DFT results

[r²SCAN] LiLaSn₂O₆ (No. 146): me* = 0.43 m_e
[r²SCAN] kagome iron monostannide: root mean square atomic displacement (Fe, ∥ c, 298 K) = 0.075 angstrom, rms displacement of Fe perpendicular to c at 298 K = 0.075 angstrom, root mean square atomic displacement (Sn, ∥ c, 298 K) = 0.092 angstrom, rms displacement of Sn perpendicular to c at 298 K = 0.083 angstrom
[r²SCAN] Ta₆WRu₅ (No. 71): volume-normalised absorption cross-section of a small spherical particle in water over 400–700 nm = 8.0 μm²/μm³, volume-normalised absorption cross-section of a small spherical particle in water over 700–1350 nm = 5.0 μm²/μm³
[r2SCAN with HSE06 band edges] γ-bismuth triborate, H interstitial: ZPL energy for hole capture by the -1 charge state = 3.55 eV, reorganization energy for hole capture by the q = -1 defect = 2.15 eV, mean phonon energy Eph for capture of a hole by the -1 charge state = 63 meV, lower limit of the Huang-Rhys parameter for hole capture at q = -1 = 34.0, classical barrier ΔEb for non-radiative hole capture in the -1 charge state = 0.23 eV, luminescence peak if a centre of charge -1 captures a hole radiatively = 1.40 eV
[r²SCAN] Ba₃InTc₂O₉ (No. 194): resistivity × MFP, worst axis = 863 ×10⁻¹⁶ Ω m²
[r²SCAN] La3Ir4Ga7 (C2/m): 5d-projected electron count per La site in the occupied bands = 2.2, centroid of the occupied La 5d PDOS (EF = 0) = -2.95 eV, 4f-projected electron count per La site in the occupied bands = 0.2, centroid of the occupied La 4f PDOS (EF = 0) = -1.82 eV, 5d-projected electron count per Ir site in the occupied bands = 8.1, centroid of the occupied Ir 5d PDOS (EF = 0) = -2.57 eV
[r²SCAN] BaAg₂Si₂ (No. 139), biaxially strained by +2% in the (110) plane: wavenumber of the lowest-lying optical phonon at the Brillouin zone centre (negative if imaginary) = 60.37 cm^-1
[r2SCAN+U] AlVWO6 (P-31c): me* = 3.00 m_e
[r²SCAN] Ca2Cu4Zn3Al (P-4m2): resistivity × MFP, worst axis = 16.0 ×10⁻¹⁶ Ω m²
[r2SCAN+U] Bi2ZnMnO6 (R3): Pugh's ductility index (B/G) = 3.27, longitudinal wave speed cL = 4.33 km s⁻¹, vt = 2.02 km s⁻¹, average acoustic velocity = 2.27 km s⁻¹, Debye temperature TD = 295 K, lower limit of lattice thermal conductivity = 0.88 W/m·K
[r²SCAN] MnIn₂AlS₆ (No. 15): Vzz(Mn) = 0.67 ×10²¹ V/m², η of the EFG at Mn = 0.97, abs(CQ) for Mn = 5.32 MHz, maximum manganese nuclear quadrupole resonance (NQR) frequency = 1.42 MHz, Vzz(In) = -6.34 ×10²¹ V/m², η of the EFG at In = 0.82
[r²SCAN] NbVN2 (Pmm2), +0.5% uniaxial strain along [010]: density of electronic states g(E) within roughly 0.2 eV on either side of the Fermi level = 0.107 states/eV per atom, strain energy = 0.358 meV/atom, stress along the uniaxial loading direction (positive for tension) = 2.722 GPa
[r2SCAN+rVV10] Ba₄IrAuBr₂ (No. 10): unscreened Drude ħω_p = 2.65 eV, minimum Drude plasma frequency over polarization directions = 1.38 eV, solar absorptance at zero transmittance = 72 %, fraction of daylight transmitted by a 10-nm-thick film = 64 %, hyperbolic bandwidth = 0.41 eV, mean imaginary dielectric constant ε₂ due to interband transitions at wavelengths of 800 to 2500 nm = 3.9
[r2SCAN+rVV10] Cs₂HfBr₄Cl₂ (No. 12): distance to the convex hull = 18 meV/atom, cohesive energy = 3.94 eV/atom, density ρ = 4.68 g/cm^3, heat of formation with spin-orbit effects included = -2.068 eV/atom
[PET-MAD-S 1.6 (machine-learned potential)] In₃P₂As (No. 164): elastic stiffness constant C44 = 46.20 GPa, Voigt-Reuss-Hill Poisson ratio ν_VRH = 0.268, vL (polycrystal) = 4.488 km s⁻¹, transverse wave speed cT in a polycrystalline solid = 2.527 km s⁻¹, Debye temperature ΘD from the average sound velocity = 301.1 K
[r²SCAN] Y6SbAs2S3 (C2/m): hyperbolic bandwidth = 0.00 eV, mean imaginary dielectric constant ε₂ due to interband transitions at wavelengths of 800 to 2500 nm = 6.1
[r²SCAN] EuAcPd₄ (No. 216): mean Bader basin volume V_Bader of Eu = 18.9 Å³, mean Bader basin volume V_Bader of Ac = 23.4 Å³, mean Bader basin volume V_Bader of Pd = 20.0 Å³
[r²SCAN] BaMg3In2 (C2/m): colour parameter L* = 81, a* coordinate in CIELAB color space = 3, CIELAB b* = -4, colour coordinate C* (CIELAB) = 5
[HSE] KLiTmF5 (P21/c) (remark: 4f levels left out): calculated minimum direct energy gap = 9.59 eV
[r2SCAN with spin–orbit coupling] 1:2 ordered perovskite barium calcium tantalate, n-type conduction: largest ratio of power factor to scattering time at 300 K = 16 ×10¹⁰ W/(m K² s), largest ratio of power factor to scattering time at 600 K = 44 ×10¹⁰ W/(m K² s), largest ratio of power factor to scattering time at 900 K = 66 ×10¹⁰ W/(m K² s)
[HSE] Fe₅Al₃ (No. 229), biaxially strained by -1% in the (001) plane: net magnetic moment μ = 1.60 Bohr magnetons per atom
[r2SCAN+rVV10 with HSE06 band edges] CuInSe₂(110) [I4̄2d]/Te₃SeO₈(001) [P1̄] interface: VBO (CuInSe₂ relative to Te₃SeO₈) = 2.43 eV, CBO (CuInSe₂ relative to Te₃SeO₈) = -0.740 eV
[the study of a defect (r2SCAN+rVV10, against HSE06's band edges)] tin monoxide (No. 31), substitutional Tl on the Sn site: formation energy of the defect with the Fermi level at mid-gap, under growth conditions that favour it = 0.69 eV
[r²SCAN] La3AgSnS7 (P63), at 600 K: frequency at which the normalised accumulated lattice thermal conductivity for 100 nm crystallites reaches 50% = 41 cm^-1, frequency at which the normalised accumulated lattice thermal conductivity for 100 nm crystallites reaches 90% = 84 cm^-1